Computed values

compound; space group; case; functional; remark; result
IrBaSi2; C222_1, No. 20; -; r2SCAN meta-GGA; -; theoretical band gap 0.00 eV
HgK2Se2; C2/m, No. 12; -; r²SCAN+rVV10 shifted to the HSE06 gap; -; "refractive index at long wavelengths 2.00; electronic permittivity 4.00; refractive index at 589 nm 2.11; birefringence at long wavelengths 0.556; birefringence at 589 nm 0.667; onset of direct absorption at 1 per μm 3.19 eV"
TiZn4O5; Cmc2_1, No. 36; -; r²SCAN+U; -; formation energy -1.98 eV/atom
UH12C8O6; P-1, No. 2; conduction electrons; r²SCAN + spin-orbit coupling; The electrons are so heavy that they may hop rather than move in bands, which the calculation assumes; "highest power factor over relaxation time (300 K) 1.1 ×10¹⁰ W/(m K² s); highest power factor over relaxation time (600 K) 0.61 ×10¹⁰ W/(m K² s); highest power factor over relaxation time (900 K) 0.43 ×10¹⁰ W/(m K² s)"